At the LDA level, Ti2NiAg intermetallic [No. 225] shows an average DOS within approximately ±0.2 eV of the Fermi level of 1.635 states/eV per atom and a Fermi-surface average of v_F of 2.392 10⁵ m/s.
At the GW (G₀W₀@r2SCAN) level, the dysprosium tin sulfide Dy2SnS5 [No. 55] (remark: 4f levels left out) shows a calculated bandgap energy of 1.1 eV.
At the r2SCAN+rVV10 level, the lanthanum bismuth arsenide La4BiAs2 [No. 63] shows a modulus of elasticity in shear of 25.7 GPa, an elastic modulus of 67.0 GPa, a Poisson's ratio ν of 0.30, a mass per unit volume of 6.59 g/cm3, a bulk modulus of 57.2 GPa and a universal anisotropy factor A_U of 0.81.
At the r2SCAN+rVV10 level, Al2O3–CaO–SiO2 glass (37.9 mol% Al2O3, 35.9 mol% CaO, 26.2 mol% SiO2) (remark: a learned potential made the glass) shows a dielectric constant (electronic part) of 2.72 and an ε(0) of 9.15.
According to r2SCAN+rVV10, Sr2AgSb2 [C2/m] has a lightness (L*) of 72, a CIE 1976 a* coordinate of -2, a CIE b* of 2 and a colour coordinate C* (CIELAB) of 3.
According to r2SCAN+rVV10, the sodium magnesium tin arsenide Na2Mg3SnAs4 [No. 8] has an energy above hull (E_hull) of 0.0 meV per atom, a cohesive energy E_c of 2.97 eV per atom, a mass per unit volume of 3.73 g/cm3 and a spin-orbit-corrected formation energy per atom of -0.632 eV per atom.
According to r2SCAN, Co2Pt2GeSi [P4mm] has a V_zz at the Co nucleus of -3.10 ×10²¹ V/m², a η_Q(Co) of 0.72, a Co quadrupolar coupling magnitude of 31.5 MHz, a highest zero-field quadrupole resonance frequency of the Co nuclei of 6.37 MHz, a V_zz at the Ge nucleus of -3.35 ×10²¹ V/m² and a η_Q(Ge) of 0.00.
According to DD-r2SCANH with spin-orbit coupling, the bismuth scandium oxide BiScO4 [No. 65] has an excess of the smallest direct bandgap over the fundamental bandgap at the DD-r2SCANH level of 0.00 eV.
According to r2SCAN, ScHfCu intermetallic [No. 12] has a magnitude of the Sc spin magnetic moment with spin-orbit coupling of 0.24 Bohr magnetons and a net spin magnetic moment including spin–orbit interaction of 0.71 μB per formula unit.
According to r2SCAN, the thulium copper sulfide TmCuS2 [No. 62] has an electron effective mass of 0.76 mₑ.
According to r2SCAN, the nickel tin telluride Ni12Sn3Te [No. 123] has an imaginary dielectric function ε_2 (interband only) at 0.5 eV of 40, an imaginary dielectric function ε_2 (interband only) at 0.75 eV of 55, an imaginary dielectric function ε_2 (interband only) at 1 eV of 68, an imaginary dielectric function ε_2 (interband only) at 1.25 eV of 55, an imaginary dielectric function ε_2 (interband only) at 1.5 eV of 44 and an imaginary dielectric function ε_2 (interband only) at 2 eV of 18.
According to LDA, InGa3P3Bi [No. 160] has an average DOS within approximately ±0.2 eV of the Fermi level of 0.098 states/eV per atom.
According to r2SCAN, La5Au4Zn intermetallic [No. 123] has an unscreened Drude plasma frequency ħω_p of 4.56 eV, a lowest principal unscreened plasma frequency of 3.90 eV, a position of the lowest plasmon resonance of 11.79 eV, a −Re(ε)/Im(ε) at a wavelength of 633 nm of 0.34, a solar absorptance at zero transmittance of 37 % and a visible light transmittance of a 10 nm film of 30 %.
At the r2SCAN level, lanarkite (monobasic lead sulfate) shows an electron polaron coupling constant α of 3.63, a conduction-band polaron binding energy of 136 meV, an electron polaron effective mass of 1.4 mₑ and a mean LO phonon frequency ω_LO of 35 meV.
At the r2SCAN level, Ga2Si2O7 [No. 14] shows a static dielectric constant κ of 8.
At the r2SCAN+rVV10 level, C12H14Br2I4N2Pb [No. 14] shows a V_zz at the N nucleus of 1.74 ×10²¹ V/m², a η_Q(N) of 0.24, a N quadrupolar coupling magnitude of 0.861 MHz, a highest zero-field quadrupole resonance frequency of the N nuclei of 0.698 MHz, a V_zz at the Pb nucleus of -11.4 ×10²¹ V/m² and a η_Q(Pb) of 0.74.